DFT results

| Compound | Space group | System | Functional | Result | measured |
|---|---|---|---|---|---|
| cuprous sulfate | P-421c, tetragonal | - | r2SCAN+D4 | ρ_calc 4.25 g/cm^3; formation energy with respect to competing phases 108 meV/atom | Cu2SO4 (Fddd): density 3.605 g/cm³ |
| LiAg3Bi2O6 | P6322, hexagonal | - | DFT (r2SCAN) | ρ_calc 7.50 g/cm^3; formation energy with respect to competing phases 18 meV/atom; crystal binding energy relative to isolated atoms 3.53 eV per atom | - |
| stannic oxide | P-3m1, trigonal | - | r2SCAN+rVV10 | ρ_calc 6.34 g/cm^3; formation energy with respect to competing phases 241 meV/atom; crystal binding energy relative to isolated atoms 4.77 eV per atom | SnO2 (P42/mnm): cohesive energy 330 kcal/mol; SnO2 (tetragonal, P42/mnm): density 6950 kg/m³, or 6.95 g/cm³ (293 K) |
| Zn2Se2·5H2O | C2, monoclinic | - | r2SCAN+D4 | ρ_calc 2.85 g/cm^3; formation energy with respect to competing phases 38 meV/atom | - |
| Mn2Pd3Ag15 | R-3m, rhombohedral | - | DFT (r2SCAN) | ρ_calc 10.17 g/cm^3; formation energy with respect to competing phases 44 meV/atom; crystal binding energy relative to isolated atoms 3.17 eV per atom; electronic density of states at the Fermi level N(EF) 0.32 per eV per atom | - |
| Li8B2N4(CN2) | C2/m, monoclinic | - | r2SCAN+rVV10 | ρ_calc 1.76 g/cm^3; formation energy with respect to competing phases 30 meV/atom; crystal binding energy relative to isolated atoms 4.54 eV per atom | - |
| Fe7RhN | I-4m2 | - | DFT (r2SCAN) | ρ_calc 8.03 g/cm^3; crystal binding energy relative to isolated atoms 4.85 eV per atom; electronic density of states at the Fermi level N(EF) 0.502 per eV per atom | - |
| Au2MnIn | Fm-3m, cubic | - | DFT (r2SCAN) | ρ_calc 13.00 g/cm^3; formation energy with respect to competing phases 63 meV/atom; crystal binding energy relative to isolated atoms 3.37 eV per atom; electronic density of states at the Fermi level N(EF) 0.36 per eV per atom | - |
| Pb(BH4)2 | P-3m1 | - | DFT (r2SCAN) | ρ_calc 3.28 g/cm^3; crystal binding energy relative to isolated atoms 3.10 eV per atom | - |
| lanthanum tungsten nitride | Pna21, orthorhombic | - | DFT (r2SCAN) | ρ_calc 9.35 g/cm^3; formation energy with respect to competing phases 6 meV/atom; crystal binding energy relative to isolated atoms 6.47 eV per atom | - |
| CaFeAs2 | P21/m, monoclinic | - | DFT (r2SCAN) | ρ_calc 5.06 g/cm^3; formation energy with respect to competing phases -30 meV/atom; crystal binding energy relative to isolated atoms 3.86 eV per atom | - |
| FeTa2VO8 | P2, monoclinic | - | r2SCAN+U | ρ_calc 7.55 g/cm^3; formation energy with respect to competing phases 1 meV/atom | - |
| hafnium nickel stannide half-Heusler | - | +1.2% biaxial strain parallel to (001) | DFT (PBEsol) | ρ_calc 10.58 g/cm^3; mean nearest-neighbour distance 2.628 Å; distance from nickel to the closest atom in its first coordination shell 2.628 Å; longest Ni–neighbour distance in the first coordination sphere 2.628 Å; strain perpendicular to the (001) plane -0.691 % | unstrained HfNiSn (AgAsMg type, F-43m): density 10.5 g/cm³ (powder, X-ray density) |
| M'-lutetium orthotantalate | P2/c, monoclinic | - | DFT (r2SCAN) | ρ_calc 9.73 g/cm^3; formation energy with respect to competing phases -63 meV/atom | LuTaO4 (phase not stated): density 9.75 g/cm³ |
| Cs2LiGaF6 | Fm-3m, cubic | - | DFT (r2SCAN) | ρ_calc 4.87 g/cm^3; formation energy with respect to competing phases 53 meV/atom; crystal binding energy relative to isolated atoms 4.13 eV per atom | - |
| HfSiC2 | P3m1, trigonal | - | DFT (r2SCAN) | ρ_calc 7.313 g/cm^3; mean nearest-neighbour distance 1.946 Å; lattice parameter a 3.365 Å; unit-cell edge length c 5.340 Å; ⟨d⟩ from the Hf site to its 4 NNs 2.116 Å | - |
| BaTiO3 | P41 | - | DFT (PBE) | ρ_calc 5.79 g/cm^3; formation energy with respect to competing phases -24 meV/atom; crystal binding energy relative to isolated atoms 6.41 eV per atom | BaTiO3 (P4mm): density 5.9 g/cm³ (single crystal, given as specific gravity) |
| TaMoC | P3m1, trigonal | non-spin-polarized | DFT (r2SCAN) | ρ_calc 12.18 g/cm^3; crystal binding energy relative to isolated atoms 7.48 eV per atom; electronic density of states at the Fermi level N(EF) 0.34 per eV per atom | - |
| La2AsTe | R-3m | - | DFT (PBE) | ρ_calc 6.26 g/cm^3; crystal binding energy relative to isolated atoms 5.10 eV per atom; electronic density of states at the Fermi level N(EF) 0.48 per eV per atom | - |
| Fe7TiO12 | R3m, rhombohedral | - | r2SCAN+U | ρ_calc 4.82 g/cm^3 | - |
| Zr2MnOs | Fm-3m, cubic | - | DFT (r2SCAN) | ρ_calc 9.88 g/cm^3; crystal binding energy relative to isolated atoms 5.99 eV per atom; electronic density of states at the Fermi level N(EF) 0.947 per eV per atom | - |
| YBeC2 | Pbam, orthorhombic | - | DFT (r2SCAN) | ρ_calc 4.70 g/cm^3; formation energy with respect to competing phases 155 meV/atom; crystal binding energy relative to isolated atoms 6.03 eV per atom; electronic density of states at the Fermi level N(EF) 0.18 per eV per atom | - |
| RbNbO2S | P4mm | - | r2SCAN+rVV10 | ρ_calc 4.12 g/cm^3; formation energy with respect to competing phases 118 meV/atom; crystal binding energy relative to isolated atoms 5.47 eV per atom | - |
| LaCu3SbS2 | Ama2, orthorhombic | - | DFT (r2SCAN) | ρ_calc 6.04 g/cm^3; formation energy with respect to competing phases 235 meV/atom; crystal binding energy relative to isolated atoms 4.17 eV per atom; electronic density of states at the Fermi level N(EF) 0.13 per eV per atom | - |